Gd$_{2}$MoO$_{6}$ [I$\bar{4}$2m] was studied in r2SCAN and HSE06, where its ε(0) equals 13. Within r2SCAN, Sc$_{7}$CrB$_{16}$ [P6/mmm] (remark: the magnetic order is undecided) is found to have a magnetic moment per atom of 0.1 μB per atom. Within r2SCAN, CuAg$_{12}$In$_{3}$ [P4/mmm] is found to have an electronic density of states at the Fermi level N(E$_{F}$) of 0.26 per eV per atom. Within PBEsol, Cu substituting for Zn (site 2 of 3) in Ba2Zn4AlSn3 [C222] (1 in 12) is found to have a density of states within about 0.4 eV of the Fermi energy of 0.313 states/eV per atom. AuAsAt [P$\bar{1}$] was studied in r2SCAN+rVV10, where its electron band mass equals 0.43 m0. Sc$_{2}$NbC$_{2}$ [R$\bar{3}$m] was studied in r2SCAN, where its C11 equals 331 GPa, its C12 equals 76.0 GPa, its C13 equals 35.9 GPa, its C33 equals 230 GPa, its C44 equals 7.1 GPa and its C14 equals -9.3 GPa. Within HSE06, interstitial Na in K$_{2}$Na$_{4}$Be$_{2}$O$_{5}$ [P4$_{2}$/mnm] is found to have a (+/0) CTL above the VBM of 4.00 eV and a (+/0) CTL below the CBM of 0.14 eV. Within r2SCAN, HfPdAgSn [F$\bar{4}$3m] (on the lattice of HfPdAgAl) is found to have a lowest ω$_{opt}$(Γ) (< 0 if imaginary) of 123.1 cm^-1. Within HSE06, the (100) surface of C4H8CuN4O8 [C2/c] (ending in H2O3 over N and O, from the bulk band edges) is found to have a surface electron affinity (EA) of 4.1 eV. ZrTi$_{2}$Pd$_{5}$ [Imm2] was studied in HSE06 (remark: doubtful: it includes the strain energy of another functional's geometry), where its enthalpy of formation equals -0.8 eV atom⁻¹. Within r2SCAN, LaFeAsO [P4/nmm] is found to have an E$_{hull}$ of 0.0 meV atom⁻¹, a crystal binding energy relative to isolated atoms of 5.59 eV atom⁻¹ and a theoretical density of 6.48 g cm⁻³. Within r2SCAN, AuCr$_{2}$S$_{4}$ [Fd$\bar{3}$m] is found to have an unscreened Drude plasma energy of 2.25 eV, a lowest plasmon energy ħω_pl of 19.70 eV, a solar absorptance α$_{s}$ (opaque) of 66 %, a visible light transmittance of a 10 nm film of 44 % and a mean interband ε″ (800–2500 nm) of 6.8. Sc$_{2}$CoSi$_{2}$ [C2/m] was studied in r2SCAN, where its electronic density of states at the Fermi level N(E$_{F}$) equals 0.54 per eV per atom. Within HSE06 + spin-orbit coupling, electrons in SnO [Cmce] is found to have an absolute Seebeck coefficient S(T = 600 K) at doping level N = 1e+18 cm⁻³ of -570 μV/K, an absolute Seebeck coefficient S(T = 600 K) at doping level N = 1e+19 cm⁻³ of -372 μV/K, an absolute Seebeck coefficient S(T = 600 K) at doping level N = 1e+20 cm⁻³ of -186 μV/K and an absolute Seebeck coefficient S(T = 600 K) at doping level N = 1e+21 cm⁻³ of -61 μV/K. Ba$_{2}$MgIn$_{3}$Ge$_{4}$ [P$\bar{4}$m2] was studied in r2SCAN, where its mean atomic volume equals 27 Å^3/atom. Within r2SCAN+rVV10, TaVTe4 [P2/m] is found to have a C11 of 80.6 GPa, a C12 of 14.8 GPa, a C13 of 10.7 GPa, a C22 of 94.3 GPa, a C23 of 11.6 GPa and a C33 of 39.2 GPa. Within r2SCAN+rVV10 shifted to the HSE06 gap, Cs$_{2}$TiS$_{3}$ [Cmcm] is found to have a computed offset of the absorption onset above the band gap of 0.00 eV, an energy at which direct absorption first reaches 10 per micrometre of 2.30 eV, an α$_{dir}$(589 nm) of 0.00 per μm and a limiting efficiency of a 0.5-micrometre-thick solar cell based on the direct absorption spectrum of 17.9 %. Within r2SCAN, La$_{2}$Zn$_{4}$Ga$_{3}$Al [P$\bar{4}$m2] is found to have an enthalpy of formation of -0.6 eV atom⁻¹. Gd$_{2}$Re$_{3}$B$_{6}$ [C2/c] was studied in r2SCAN, where its Gd spin moment magnitude (with SOC) equals 6.95 Bohr magnetons and its total spin magnetization with SOC equals 13.83 μB per formula unit. The H interstitial in Sn$_{2}$O(CN$_{2}$) [Pccn] (in the growth that favours it most) was studied in r2SCAN with HSE06 band edges, where its formation energy (charge +1, Fermi level at VBM) equals 0.50 eV, its formation energy (charge 0, Fermi level at VBM) equals 2.06 eV and its formation energy (charge -1, Fermi level at VBM) equals 2.64 eV. Within r2SCAN, La$_{6}$AsO$_{12}$ [R$\bar{3}$] is found to have a Curie temp. of 59 K, a magnetic ordering temperature in the mean-field approximation of 104 K, a T$_{CW}$ of 104 K and a magnon bandwidth of 487 meV. Within HSE06, C30H28Cl2N4O2Pt [P-1] is found to have a computed E$_{gap}$ of 3.6 eV. Within r2SCAN, Y$_{3}$Cu$_{4}$Au$_{2}$ [C2/m] is found to have an unscreened Drude plasma energy of 5.08 eV, a smallest principal value of unscreened ħω_p of 4.03 eV, a lowest plasmon energy ħω_pl of 11.98 eV, a localized surface plasmon resonance quality factor −ε$_{1}$/ε$_{2}$ at 633 nm of 1.4, a solar absorptance α$_{s}$ (opaque) of 30 % and a visible light transmittance of a 10 nm film of 48 %. Within OFR2, Mo$_{8}$Ni [I4/mmm] (remark: doubtful: it includes the strain energy of another functional's geometry) is found to have an enthalpy of formation of 0.1 eV atom⁻¹. RbBaVF$_{6}$ [P3m1] was studied in r2SCAN+U, where its depth of the opposite-spin VBM below the overall VBM equals 3.39 eV and its CBM offset between the two spin channels equals 1.18 eV. CaSnSe2 [R-3m] was studied in r2SCAN (remark: without LO-TO splitting), where its highest optical phonon frequency at Γ equals 205 cm^-1. Within DSH, BaPdBi2O6 [R3] is found to have a computed E$_{gap}$ of 2.6 eV. antimonselite (Sb$_{2}$Se$_{3}$) (-3% biaxial strain in the (100) plane, other dimensions held) was studied in HSE06+D3, where its computed lowest direct bandgap equals 1.343 eV, its strain energy equals 14.59 meV atom⁻¹ and its average in-plane normal stress (+ tensile, − compressive) equals -2.991 GPa. In experiments on unstrained Sb2Se3 (orthorhombic, Pnma), the smallest direct gap is 1.17 eV (298 K). Within PBEsol, alpha-GeTe [R3m] (at 1.5 GPa) is found to have a computed E$_{gap}$ of 0.3 eV. In the lab, GeTe (R3m) at ambient pressure shows an optical gap of 0.5 eV. Within r2SCAN, Zr$_{2}$NbGe$_{2}$ [P4/mbm] is found to have a R(450 nm) of 45 %, a R(550 nm) of 45 %, a R(633 nm) of 48 % and a R(650 nm) of 49 %. Pb$_{2}$SnSTe$_{2}$ [Imm2] was studied in PBEsol (remark: doubtful: it relaxed to a cell whose proportions differ from the given one's by over 8%), where its highest Γ-point phonon frequency of the simulation cell equals 162.5 cm^-1. Within r2SCAN+rVV10 shifted to the HSE06 gap, RbP$_{15}$ [P$\bar{1}$] is found to have a computed offset of the absorption onset above the band gap of 0.33 eV, an energy at which direct absorption first reaches 10 per micrometre of 2.60 eV, an α$_{dir}$(589 nm) of 0.00 per μm and a limiting efficiency of a 0.5-micrometre-thick solar cell based on the direct absorption spectrum of 14.0 %.